Simulation summary

Q: What does DFT (PBE) give for Co3Fe [No. 12]?
A: The volume of the conventional unit cell is 88.89 Å³ and the number of formula units Z is 2.

Task: estimate the DFT (PBEsol) result for silver subfluoride (Ag2F) [No. 164].
Answer: volume of the conventional unit cell (3 atoms) 43.17 Å³ and volume per atom 14.39 Å³

Task: estimate the HSE06 hybrid DFT result for CsCl-type InLa.
Answer: volume of the conventional unit cell 61.73 Å³ and number of atoms in the cell 2

Q: What does DFT (PBE) give for monoclinic SrC2?
A: The volume of the conventional unit cell (12 atoms) is 235.4 Å³.

Q: What does PBE+U give for NiHg3F8 [No. 63]?
A: The volume of the conventional unit cell (Z = 4) is 756.0 Å³.

Task: estimate the r2SCAN meta-GGA result for ZnHg2Cd2Te5 [No. 160].
Answer: volume of the conventional unit cell (hexagonal axes, 30 atoms) 1020 Å³

Q: What does r²SCAN+rVV10 give for dolomite-type SrSnB2O6?
A: The volume of the conventional unit cell (hexagonal axes) is 354.0 Å³ and the number of atoms in the cell is 30.

Task: estimate the r2SCAN meta-GGA result for B4BiAsSb2 [No. 38].
Answer: volume of the conventional unit cell (16 atoms) 282.0 Å³

Q: What does DFT (PBE) give for W5Sb2S11Br2 [No. 1]?
A: The volume of the conventional unit cell (20 atoms) is 618.4 Å³.

Task: estimate the r2SCAN meta-GGA result for Al3Zr4 [No. 191].
Answer: volume of the conventional unit cell (Z = 1) 138.2 Å³ and volume per atom 19.75 Å³

Task: estimate the vdW-DF-cx result for InAuLaCa [No. 216].
Answer: volume of the conventional unit cell (16 atoms) 424.6 Å³

Q: What does r2SCAN meta-GGA give for RuNb3Zr [No. 160]?
A: The volume of the conventional unit cell (hexagonal axes, 15 atoms) is 263.7 Å³.

Task: estimate the HSE06 hybrid DFT result for Hf5InPt4 [C2/m].
Answer: volume of the conventional unit cell (Z = 2) 422.5 Å³

Q: What does r2SCAN meta-GGA give for Hg2Cd2MgS5 [No. 119]?
A: The volume of the conventional unit cell is 501.1 Å³ and the number of formula units Z is 2.

Q: What does SevenNet-0 (machine-learned potential) give for Al2RuTa [No. 119]?
A: The volume of the conventional unit cell is 123.6 Å³ and the number of atoms in the cell is 8.

Task: estimate the r²SCAN+rVV10 result for Sc2SrS4 [No. 62].
Answer: volume of the conventional unit cell (28 atoms) 601.2 Å³

Task: estimate the r²SCAN0 result for ZnB12O24H10 [No. 14].
Answer: volume of the conventional unit cell 826.3 Å³ and number of atoms in the cell 94

Task: estimate the MACE-MPA-0 (machine-learned potential) result for HfZrWN3 [P3m1].
Answer: volume of the conventional unit cell (6 atoms) 68.87 Å³

Task: estimate the SevenNet-l3i5 (machine-learned potential) result for IrNb [No. 51].
Answer: volume of the conventional unit cell 65.07 Å³ and number of atoms in the cell 4

Task: estimate the r2SCAN meta-GGA result for stannite ZnCu2SiSe4.
Answer: volume of the conventional unit cell 337.9 Å³ and number of formula units Z 2

Q: What does r2SCAN meta-GGA give for ordered Cs1.5Na1.5Sb [No. 156]?
A: The volume of the conventional unit cell (8 atoms) is 351.8 Å³ and the volume per atom is 43.97 Å³.

Q: What does PET-MAD-S 1.6 (machine-learned potential) give for MoPAs [No. 12]?
A: The volume of the conventional unit cell is 191.8 Å³ and the number of atoms in the cell is 12.

Task: estimate the DFT (PBEsol) result for Ta2HfC3 [No. 139].
Answer: volume of the conventional unit cell 135.9 Å³ and number of atoms in the cell 12

Task: estimate the r2SCAN meta-GGA result for CuSmSb2 [No. 129].
Answer: volume of the conventional unit cell (Z = 2) 188.1 Å³

Task: estimate the r2SCAN meta-GGA result for rutile SnO2 [P42/mnm].
Answer: volume of the conventional unit cell (Z = 2) 72.87 Å³

Q: What does r²SCAN+rVV10 give for CuSe6Cl2 [No. 2]?
A: The volume of the conventional unit cell (9 atoms) is 224.5 Å³.

Task: estimate the HSE06 hybrid DFT result for LiNbO3-type TiMgO3 [No. 161].
Answer: volume of the conventional unit cell (hexagonal axes) 303.9 Å³ and number of atoms in the cell 30

Q: What does DFT-LDA give for Hg2AsBr [R3m]?
A: The volume of the conventional unit cell (hexagonal axes) is 362.0 Å³ and the number of atoms in the cell is 12.

Q: What does r2SCAN meta-GGA give for LiCuY2C [No. 123]?
A: The volume of the conventional unit cell is 95.64 Å³ and the number of atoms in the cell is 5.

Task: estimate the HSEsol result for Y3AgZn2 [P4/mmm].
Answer: volume of the conventional unit cell (6 atoms) 135.8 Å³

Q: What does DFT (PBEsol) give for Pt3Cd2Cu [P-3m1]?
A: The volume of the conventional unit cell (Z = 1) is 93.44 Å³.

Task: estimate the r²SCANh result for WBeN2 [No. 58].
Answer: volume of the conventional unit cell (16 atoms) 141.4 Å³